Calculated properties

CaV₂O₆ (space group C2/m, #12) by hybrid DFT (HSE06) (remark: it relaxed far from the starting structure) -> volume of the conventional unit cell 272.3 Å³, number of formula units Z 2
BaEu₂ZnO₅ (space group Pnma, #62) by DFT (r2SCAN) -> unit cell volume 520.9 Å³, number of atoms in the cell 36
GeCl₂ (space group Pnma, #62) by DFT-LDA -> unit cell volume (12 atoms) 316.8 Å³
MnVCo6Ga4 (space group C2/m) by GAM (remark: doubtful) -> unit cell volume 288.6 Å³, number of atoms in the cell 24, volume per atom 12.02 Å³
BaSrBi₂O₂Se₃ (space group Cm, #8) by HSE12s -> unit cell volume 464.7 Å³, number of atoms in the cell 18
Dy4AsS3 (space group Pm-3m) by DFT (r2SCAN) -> volume of the conventional unit cell 174.1 Å³, number of atoms in the cell 8
PbGeO₄ (space group I4₁md, #109) by DFT (PBE) -> conventional cell volume 292.7 Å³, number of formula units Z 4, volume per atom 12.20 Å³
Ag5Al6 (space group Immm) by DFT (PBEsol) -> cell volume V (22 atoms) 369.7 Å³, volume per atom 16.80 Å³